Calculated properties

| Formula | Functional | Ev(first layer) - Ev(second layer) [eV] | Theoretical band gap of the first layer [eV] | Theoretical band gap of the second layer [eV] |
|---|---|---|---|---|
| Hg₀.₃₇₅Cd₀.₆₂₅S₀.₆₈₇₅Te₀.₃₁₂₅/In₀.₂₅Al₀.₇₅P₀.₂₅Sb₀.₇₅ heterostructure, pseudomorphic on InAs(110) | HSE06 + spin-orbit coupling | -0.615 | 0.735 | 1.413 |
| GaAs/ZnSe₀.₉₃₇₅S₀.₀₆₂₅ heterostructure, pseudomorphic on GaAs(110) | HSE06 + spin-orbit coupling | 0.968 | 1.30 | 2.33 |